First-principles data

Ia-3 La2O3(110) with a Pm-3m TmTl(110) overlayer by r²SCAN+rVV10 → shortest distance across 2.06 Å, interface dipole 2.97 eV
Pn-3m Ag2O(110) with a Fm-3m Al(110) overlayer by r²SCAN+rVV10 → shortest distance across 1.80 Å, interface dipole 0.08 eV
Fm-3m ScSb(100) on F-43m GaAs(110) by r²SCAN+rVV10 → shortest distance across 2.66 Å, interface dipole -0.51 eV
P-1 CaGe2O5(010) with a P6/mmm NbAu2(10-10) overlayer by r²SCAN+rVV10 → shortest distance across 1.88 Å, interface dipole -1.21 eV
Fm-3m SrTe(100) with a P6_3/mmc Ti3Al(0001) overlayer by r²SCAN+rVV10 → shortest distance across 2.85 Å, interface dipole 1.71 eV
Fm-3m Ca(111) on P63/mmc BaAgP(0001), fit 2 by r²SCAN+rVV10 → shortest distance across 4.08 Å, interface dipole 1.37 eV
Im-3m Ta(110) on P-3m1 Ge2Sb2Te5(0001) by r²SCAN+rVV10 → shortest distance across 2.73 Å, interface dipole 0.45 eV
P41212 SiO2(100) on P-4m2 InGaP2(100) [zincblende (110)] by r²SCAN+rVV10 → shortest distance across 1.66 Å
P4mm PbTiO3(210) with a F-43m ZnSe(110) overlayer, fit 3 by r²SCAN+rVV10 → shortest distance across 1.91 Å, interface dipole 0.984 eV
I4/mmm K2HgO2(001) with an I4_1md NbP(001) overlayer by r²SCAN+rVV10 → shortest distance across 1.79 Å
P2_1/c Ba2TiO4(001) with a R-3m PtCoO2(0001) overlayer by r²SCAN+rVV10 → shortest distance across 2.03 Å, interface dipole 2.31 eV
Fm-3m KF(100) with a P6_3/mmc Ho(10-10) overlayer by r²SCAN+rVV10 → shortest distance across 2.25 Å, interface dipole 3.47 eV